DFT-HSE06 predicts that the (010) surface of BaCaFeF7 [P2/c] (ending in half a plane of F over 2 F, from the bulk band edges) has an E_vac − E_CBM of 4.4 eV.
r²SCAN+U gives a (011)-oriented surface of weberite CrNiNa2F7 (terminated by F (out of 3 F) over F, from the bulk band edges) an E_vac − E_CBM of 4.0 eV.
rVV10 predicts that a sheet of PbSnSe2 (remark: doubtful) has an E_vac − E_CBM of 5.4 eV.
r²SCAN+rVV10 gives a (010)-oriented surface of DyK3As2S8 [C2/c] (terminated by K (out of KS2) over half a layer of K, 2 S (out of KS2) and 2 As, from the bulk band edges) (remark: 4f levels left out) an E_vac − E_CBM of 2.6 eV.
DFT-HSE06 gives a (101)-oriented surface of PdSr2O3 [Immm] (terminated by Sr over O, from the bulk band edges) an E_vac − E_CBM of 1.0 eV.
DFT-HSE06 predicts that a (112)-oriented surface of InBa3Se4Cl [I4/mcm] (terminated by half a layer of In2Cl2 over Se, from the bulk band edges) has an E_vac − E_CBM of 2.7 eV.
DFT-HSE06 gives a (100)-oriented surface of ZnBa2Se3 [Pnma] (terminated by half a layer of Ba over Se, from the bulk band edges) an E_vac − E_CBM of 2.3 eV.
DFT-HSE06 gives a (10-1)-oriented surface of Sr6Si2O [P21/c] (terminated by Sr over Sr and Sr, from the bulk band edges) an E_vac − E_CBM of 1.6 eV.
DFT-r2SCAN predicts that a (10-10)-oriented surface of SrBa2O3 [P-3m1] (terminated by BaO over SrO, from the bulk band edges) has an E_vac − E_CBM of 0.8 eV.
DFT-HSE06 predicts that the (100) surface of NaGdO2 [I41/amd] (ending in NaGdO2 over NaGdO2, from the bulk band edges) has an E_vac − E_CBM of -0.1 eV.
DFT-HSE06 gives a (100)-oriented surface of UMgBa2O6 [Fm-3m] (terminated by MgUO4 over Ba2O2, from the bulk band edges) an E_vac − E_CBM of 1.6 eV.
HISS+SOC gives a nanosheet of Sn4GeS5Se5 [Cm] (2 layers thick) (remark: doubtful) an E_vac − E_CBM of 5.7 eV.
DFT-HSE06 gives the (114) surface of MgCdS2 [P-4m2] (ending in MgCdS2 over MgCdS2, from the bulk band edges) an E_vac − E_CBM of 3.8 eV.
HSEsol gives a (100)-oriented surface of GaIn2As2Sb [I-4m2] (slab thickness = 4.3 Å) an E_vac − E_CBM of 3.9 eV.
DFT-HSE06 predicts that a (01-12)-oriented surface of CrAlF6 [R-3] (terminated by F over 2 F, from the bulk band edges) has an E_vac − E_CBM of 5.4 eV.
DFT-HSE06 predicts that a (011)-oriented surface of C5H6O6U [P21/c] (terminated by O over half a layer of O and H, from the bulk band edges) has an E_vac − E_CBM of 4.1 eV.
DFT-r2SCAN gives a (012)-oriented surface of Sn4TiO10 [P-1] (terminated by 5 O over 5 Sn, from the bulk band edges) an E_vac − E_CBM of 5.8 eV.
DFT-r2SCAN gives the (110) surface of Tm2Si2O7 [C2/m] (5.3 Å film) (remark: not the ground state) an E_vac − E_CBM of 5.3 eV.
DFT-HSE06 gives a (110)-oriented surface of ZnB2O4 [C2/c] (terminated by O over B, from the bulk band edges) an E_vac − E_CBM of 2.1 eV.
DFT-HSE06 predicts that a (110)-oriented surface of GaCuTeSe [I212121] (terminated by CuGaSe2 over CuGaTe2, from the bulk band edges) has an E_vac − E_CBM of 4.2 eV.
DFT-r2SCAN gives the (0001) surface of Sr3ZnTa2O9 [P-3m1] (ending in half a plane of Zn over Sr, from the bulk band edges) an E_vac − E_CBM of 0.9 eV.
DFT-r2SCAN gives the (10-10) surface of La3MnGaS7 [P63] (ending in S over S and La, from the bulk band edges) an E_vac − E_CBM of 3.6 eV.
DFT-r2SCAN predicts that a (100)-oriented surface of Be8Na6O11 [P-1] (terminated by 2 Be over Be, from the bulk band edges) has an E_vac − E_CBM of 0.9 eV.
DFT-r2SCAN gives a (110)-oriented surface of chalcopyrite Ga2AsP [I-42d] (terminated by Ga2AsP over Ga2AsP, from the bulk band edges) an E_vac − E_CBM of 3.6 eV.